{"compound": "triclinic Ag2AsCl8Rb", "space_group": "P-1", "method": "r²SCAN+rVV10", "Fermi-level density of states [per eV per atom]": 0.13}